First-principles data

Q: What does PBEsol+DMFT give for monoclinic NaFeS$_2$ (sodium iron sulfide) [C2/m, monoclinic] (remark: not the ground state)?
A: The electronic heat capacity coefficient γ is 6.524 mJ/(mol K²).

Q: What does PBEsol+DMFT give for orthorhombic Hf$_2$TaVC$_4$ (hafnium tantalum vanadium carbide) [Cmmm, orthorhombic]?
A: The electronic heat capacity coefficient γ is 10.352 mJ/(mol K²).

Q: What does PBEsol+DMFT give for orthorhombic intermetallic Ti$_5$Pb [Cmmm, orthorhombic]?
A: The electronic heat capacity coefficient γ is 21.912 mJ/(mol K²).

Task: estimate the PBEsol+DMFT result for monoclinic HfTaV$_2$C$_4$ (hafnium tantalum vanadium carbide) [C2/m, monoclinic] (+1.5% strain applied along the [100] axis).
Answer: electronic heat capacity coefficient γ 9.792 mJ/(mol K²)

Task: estimate the PBEsol+DMFT result for the (010) surface of monoclinic intermetallic PtNi$_3$ [C2/m, monoclinic] (thickness t = 5.2 Å).
Answer: electronic heat capacity coefficient γ 85.32 mJ/(mol K²)

Task: estimate the PBEsol+DMFT result for the (11$\bar{2}$0) surface of rhombohedral MgLa$_2$NbO$_6$ (magnesium lanthanum niobium oxide) [R$\bar{3}$, rhombohedral] (thickness t = 8.6 Å).
Answer: electronic heat capacity coefficient γ 22.47 mJ/(mol K²)

Task: estimate the PBEsol+DMFT result for LaPdPtGe2 [I-4m2] (on the lattice of CaPdPtGe2).
Answer: electronic heat capacity coefficient γ 6.760 mJ/(mol K²)

Task: estimate the PBEsol+DMFT result for orthorhombic intermetallic YFeCo [Imma, orthorhombic].
Answer: electronic heat capacity coefficient γ 57.06 mJ/(mol K²)

Task: estimate the PBEsol+DMFT result for cubic intermetallic Ta$_2$CrFe [Fm$\bar{3}$m, cubic].
Answer: electronic heat capacity coefficient γ 5.724 mJ/(mol K²)

Task: estimate the PBEsol+DMFT result for hexagonal Sc$_2$Co$_3$Ir$_3$B$_4$ (scandium cobalt iridium boride) [P6/mmm, hexagonal] (m/n superlattice, m = 1, n = 1).
Answer: electronic heat capacity coefficient γ 28.16 mJ/(mol K²)

Task: estimate the PBEsol+DMFT result for monoclinic MgV$_2$Se$_4$ (magnesium vanadium selenide) [C2/m, monoclinic].
Answer: electronic heat capacity coefficient γ 30.702 mJ/(mol K²)

Task: estimate the PBEsol+DMFT result for orthorhombic intermetallic Mo$_2$Pd$_3$Au$_3$ [Pmmm, orthorhombic] (m/n superlattice, m = 1, n = 1).
Answer: electronic heat capacity coefficient γ 30.064 mJ/(mol K²)

Q: What does PBEsol+DMFT give for tetragonal intermetallic VW$_2$ [I4/mmm, tetragonal]?
A: The electronic heat capacity coefficient γ is 3.324 mJ/(mol K²).

Q: What does PBEsol+DMFT give for hexagonal Ti$_4$C$_2$PSe [P$\bar{6}$m2, hexagonal]?
A: The electronic heat capacity coefficient γ is 8.272 mJ/(mol K²).

Q: What does PBEsol+DMFT give for orthorhombic intermetallic TiIr [Cmmm, orthorhombic]?
A: The electronic heat capacity coefficient γ is 3.812 mJ/(mol K²).

Task: estimate the PBEsol+DMFT result for tetragonal intermetallic Ti$_3$Au$_2$In [P4/mmm, tetragonal].
Answer: electronic heat capacity coefficient γ 24.552 mJ/(mol K²)